C20H40CoN4O12 (P-1); r²SCAN+rVV10; cobalt site moment 2.59 Bohr magnetons
fergusonite lanthanum niobate (C2/c); r²SCANh, of the electrons alone, at long wavelengths; Δn 0.088; refraction index 2.054 [observed: refractive index 2.077 (fergusonite, single crystal, least principal value)]
samarium(0001) (P63/mmc)/indium arsenide (110) (F-43m); r²SCAN+rVV10; shortest nearest-neighbor distance across the interface 2.81 angstrom; dipole potential step across the interface -0.82 eV
TiNbIr2 (P4/mmm); r²SCAN; enthalpy of formation -0.80 eV atom⁻¹